We ran r2SCAN meta-GGA on GeB3 (Imma) and found that its first-neighbor distance r(B–B) is 1.74 Å and its nearest-neighbour Ge–B distance is 2.02 Å. When Ag8LaTe6 (R-3) is calculated with r2SCAN+rVV10, the nearest-neighbour Ag–Te distance is 2.78 Å and the nearest-neighbour La–Te distance is 3.21 Å. When GaCrVC (P-3m1) is calculated with r2SCAN meta-GGA, the nearest-neighbour V–C distance is 2.01 Å, the nearest-neighbour Cr–C distance is 2.02 Å and the nearest-neighbour Cr–Ga distance is 2.68 Å. When SnZn4Ca5 (P4/mmm) is calculated with r2SCAN meta-GGA, the nearest-neighbour Ca–Zn distance is 3.13 Å and the nearest-neighbour Ca–Sn distance is 3.32 Å. When FeCoTlF6 (P-1) is calculated with r2SCAN+U, the nearest-neighbour Fe–F distance is 1.92 Å, the nearest-neighbour Co–F distance is 1.99 Å and the nearest-neighbour Tl–F distance is 2.63 Å. We ran r2SCAN meta-GGA on Pb2RaBrF5 (P4/nmm) and found that its nearest-neighbour Pb–F distance is 2.32 Å, its nearest-neighbour Ra–F distance is 2.85 Å and its nearest-neighbour Pb–Br distance is 3.46 Å. We ran r2SCAN meta-GGA on Sn2O(CO3) (P212121) and found that its nearest-neighbour C–O distance is 1.28 Å and its nearest-neighbour Sn–O distance is 2.11 Å. When PuCuSrSe3 (Cmcm) is calculated with r2SCAN+rVV10, the nearest-neighbour Cu–Se distance is 2.44 Å, the nearest-neighbour Pu–Se distance is 2.89 Å and the nearest-neighbour Sr–Se distance is 3.10 Å. We ran r2SCAN meta-GGA on BiSn2Mg4 (P2_1/m) and found that its nearest-neighbour Mg–Sn distance is 2.88 Å and its nearest-neighbour Mg–Bi distance is 3.04 Å. When Zn3Cu2Sr (P6/mmm) is calculated with r2SCAN meta-GGA, the nearest-neighbour Cu–Zn distance is 2.57 Å and the nearest-neighbour Sr–Cu distance is 3.11 Å. We ran r2SCAN meta-GGA on TiNi6Pd (P4/mmm) and found that its first-neighbor distance r(Ni–Ni) is 2.51 Å, its nearest-neighbour Ti–Ni distance is 2.52 Å and its nearest-neighbour Ni–Pd distance is 2.54 Å. We ran r2SCAN+rVV10 on PaNiBaSe4 (P2_1/m) and found that its nearest-neighbour Ni–Se distance is 2.27 Å, its nearest-neighbour Pa–Se distance is 2.80 Å and its nearest-neighbour Ba–Se distance is 3.16 Å. We ran r2SCAN+rVV10 on ordered Sr1.5Ca0.5Pd (C2/m) and found that its first-neighbor distance r(Pd–Pd) is 2.84 Å, its nearest-neighbour Ca–Pd distance is 2.97 Å and its nearest-neighbour Sr–Pd distance is 3.07 Å. We ran r2SCAN+rVV10 on CsCu2BrCl2 (P21/m) and found that its nearest-neighbour Cu–Cl distance is 2.30 Å, its nearest-neighbour Cu–Br distance is 2.46 Å and its nearest-neighbour Cs–Cl distance is 3.46 Å. We ran r2SCAN meta-GGA on BiSnF5 (Cm) and found that its nearest-neighbour Sn–F distance is 2.17 Å and its nearest-neighbour Bi–F distance is 2.21 Å. We ran r2SCAN meta-GGA on Pt2Ta4C (Fd-3m) and found that its nearest-neighbour Ta–C distance is 2.22 Å and its nearest-neighbour Ta–Pt distance is 2.61 Å.